Calculated properties

[HSE06] Ca₄Pt intermetallic (Pm3̄m): conventional cell volume (Z = 1) = 184.8 Å³
[HSE06] In3P2Sb (Cm): conventional cell volume = 685.4 Å³, number of formula units Z = 4
[PET-OMat-S (machine-learned potential)] SnTeO₄ (Cmmm): conventional cell volume = 165.0 Å³, number of atoms in the cell = 12, volume per atom = 13.75 Å³
[PBE] Dy₃MgRh₃ intermetallic (R3̄): conventional cell volume (hexagonal axes) = 844.6 Å³, number of formula units Z = 6
[r²SCANh] bismuth titanium oxide Bi₁₀Ti₁₂O₃₉ (P1): conventional cell volume = 816.8 Å³, number of atoms in the cell = 61, volume per atom = 13.39 Å³
[SOGGA] Ti₂Cr intermetallic (Cmcm): conventional cell volume = 173.8 Å³, number of atoms in the cell = 12, volume per atom = 14.48 Å³
[rVV10] CdGe₂O₂Br₂ (C2/m): conventional cell volume = 297.3 Å³, number of formula units Z = 2
[r²SCAN+rVV10] gadolinium gold antimonide Gd₃Au₃Sb₄ (I4̄3d): conventional cell volume = 972.0 Å³, number of atoms in the cell = 40
[r2SCAN] indium tungsten nitride InW₂N₅ (Pnnm): conventional cell volume (Z = 4) = 485.8 Å³
[HSE12s] Ag₃Pt₄Zn intermetallic (I4/mmm): conventional cell volume (Z = 2) = 251.9 Å³, volume per atom = 15.75 Å³
[r²SCAN+rVV10] AgSbTeSe (P4/mmm): conventional cell volume = 101.6 Å³, number of atoms in the cell = 4
[r2SCAN] titanium hafnium copper germanide TiHfCu₂Ge₄ (P4mm): conventional cell volume (8 atoms) = 124.0 Å³, volume per atom = 15.50 Å³
[PET-OMAD-S (machine-learned potential)] WSnTe₃Se (C2/m) (remark: doubtful: it relaxed to a cell whose proportions differ from the given one's by over 8%): conventional cell volume = 736.7 Å³, number of atoms in the cell = 24
[PBEsol] NaLiCu2Te2 (P-3m1): conventional cell volume = 122.4 Å³, number of atoms in the cell = 6, volume per atom = 20.40 Å³
[PET-OMat-S (machine-learned potential)] In₂GaNAs₂ (Cm): conventional cell volume (Z = 2) = 269.0 Å³
[r2SCAN] Ag2ZnGeS4 (I-42m): conventional cell volume = 343.0 Å³, number of atoms in the cell = 16, volume per atom = 21.44 Å³